First-principles data

| compound | space group | functional | result |
|---|---|---|---|
| CuAl2-type NiTa2 | I4/mcm | rVV10 | unit cell volume (12 atoms) 192.6 Å³ |
| chalcopyrite-type N2NaP | - | DFT (r2SCAN) | unit cell volume 172.5 Å³; number of atoms in the cell 16; volume per atom 10.78 Å³ |
| LaZnHfAs3 | P21/m | HSE03 | unit cell volume (Z = 2) 275.8 Å³ |
| Bi8S3Te9 | Pm | r2SCAN+D3(BJ) | unit cell volume 668.5 Å³; number of formula units Z 1; volume per atom 33.42 Å³ |
| HgSe2TeZn2 | Cm | SOGGA | unit cell volume 310.9 Å³; number of atoms in the cell 12 |
| MgPb | P4/mmm | DFT-PBE | unit cell volume (2 atoms) 52.86 Å³; volume per atom 26.43 Å³ |
| Hf5N3Ti2 | R-3m | PET-OMat-S (machine-learned potential) | unit cell volume (hexagonal axes) 462.2 Å³; number of atoms in the cell 30 |
| LaAg2GaGe | P4/nmm | DFT (r2SCAN) | unit cell volume 210.5 Å³; number of atoms in the cell 10; volume per atom 21.05 Å³ |
| In2Pt3Zn3 | Pmm2 | DFT-PBE | unit cell volume (8 atoms) 136.7 Å³ |
| C4Nb3Ti | Cmmm | rev-vdW-DF2 | unit cell volume (16 atoms) 174.6 Å³; volume per atom 10.91 Å³ |
| SnSrTe2 | P4/mmm | DFT (r2SCAN) | unit cell volume 141.2 Å³; number of formula units Z 1 |
| Al2Ge | P63/mmc | rVV10 | unit cell volume 139.8 Å³; number of atoms in the cell 6; volume per atom 23.30 Å³ |
| STi2 | P-3m1 | r2SCAN+SOC | unit cell volume (3 atoms) 48.45 Å³; volume per atom 16.15 Å³ |
| Co5Pt2 | C2/m | DFT (r2SCAN) | unit cell volume 171.9 Å³; number of formula units Z 2; volume per atom 12.28 Å³ |
| Br12Cs5Tl2 | P-1 | r2SCAN+rVV10 | unit cell volume 797.8 Å³; number of atoms in the cell 19 |
| NiPdS2 | Pmm2 | DFT-PBEsol | unit cell volume 134.7 Å³; number of atoms in the cell 8 |